| Crystal | Symmetry | Method | Result |
|---|---|---|---|
| orthorhombic AsAuY<sub>2</sub> | Cmcm | DFT (r2SCAN) | unit cell volume 393.0 Å³; number of atoms in the cell 16; volume per atom 24.56 Å³ |
| tetragonal Ge<sub>2</sub>NbTi<sub>2</sub>Zr | P4mm | DFT (r2SCAN) | unit cell volume (6 atoms) 103.2 Å³ |
| orthorhombic B<sub>4</sub>MnSc | Cmmm | DFT (r2SCAN) | unit cell volume 210.7 Å³; number of formula units Z 4 |
| LiNbO3-type GeO<sub>3</sub>Zn | - | rigid-ion Morse (force field) | unit cell volume (hexagonal axes) 283.4 Å³; number of atoms in the cell 30 |
| tetragonal Pd<sub>9</sub>TiV<sub>2</sub> | P4/mmm | DFT (r2SCAN) | unit cell volume 176.0 Å³; number of atoms in the cell 12; volume per atom 14.67 Å³ |
| trigonal SSe<sub>7</sub>Ta<sub>4</sub> | P3m1 | PBE+D3(BJ) | unit cell volume 249.1 Å³; number of formula units Z 1 |
| cubic AgInYZn | F-43m | DFT (r2SCAN) | unit cell volume (Z = 4) 325.6 Å³ |
| CsBaN3O6 | R3 | DFT (PBEsol) | unit cell volume (hexagonal axes, Z = 3) 620.0 Å³ |
| hexagonal Ge<sub>2</sub>SiTa<sub>3</sub>V<sub>3</sub> | P-62m | mBEEF | unit cell volume (9 atoms) 133.7 Å³; volume per atom 14.85 Å³ |
| triclinic C<sub>3</sub>CaPd<sub>5</sub> | P1 | DFT (r2SCAN) | unit cell volume 1012 Å³; number of formula units Z 8 |
| tetragonal AsBeKNi<sub>2</sub> | I4/mmm | r²SCAN+rVV10 | unit cell volume (Z = 4) 374.4 Å³ |
| monoclinic Al<sub>5</sub>As<sub>2</sub>GaNP<sub>3</sub> | Pm | PET-MAD-S 1.6 (machine-learned potential) | unit cell volume (Z = 1) 231.3 Å³; volume per atom 19.27 Å³ |
| Ba2ZrHfO6 | P4/mmm | DFT (PBEsol) | unit cell volume (10 atoms) 144.4 Å³ |
| orthorhombic GeO<sub>4</sub>Ti | Cmmm | rigid-ion Morse (force field) | unit cell volume 119.1 Å³; number of formula units Z 2 |
| La6Zn5Al | Cmmm | DFT (r2SCAN) | unit cell volume (Z = 2) 640.6 Å³ |
| trigonal PtS<sub>10</sub>Sn<sub>2</sub>Zr<sub>2</sub> | P-3m1 | r²SCAN+rVV10 | unit cell volume 330.4 Å³; number of atoms in the cell 15 |
| cubic Pd<sub>7</sub>Sr | Fm-3m | HSE12 | unit cell volume 528.0 Å³; number of formula units Z 4 |
| monoclinic AgBr<sub>3</sub>IK<sub>3</sub> | Cm | DFT (PBEsol) | unit cell volume (Z = 2) 559.3 Å³; volume per atom 34.96 Å³ |
| rhombohedral CsF<sub>3</sub>Tl | R-3 | r²SCAN+rVV10 | unit cell volume (hexagonal axes, 30 atoms) 636.6 Å³; volume per atom 21.22 Å³ |
| orthorhombic Au<sub>3</sub>CuNi<sub>5</sub> | Imm2 | DFT (PBEsol) | unit cell volume 229.4 Å³; number of atoms in the cell 18 |
| monoclinic NbPt<sub>2</sub>Rh<sub>6</sub> | C2/m | DFT (r2SCAN) | unit cell volume (18 atoms) 259.7 Å³ |
| zinc blende BeTe | - | AFQMC | unit cell volume 178.6 Å³; number of atoms in the cell 8 |
| cubic ErHf<sub>3</sub>Ru<sub>4</sub> | Im-3m | DFT (r2SCAN) | unit cell volume 275.8 Å³; number of atoms in the cell 16; volume per atom 17.24 Å³ |
| Nb3VN4 | P-6m2 | DFT (r2SCAN) | unit cell volume 81.22 Å³; number of atoms in the cell 8 |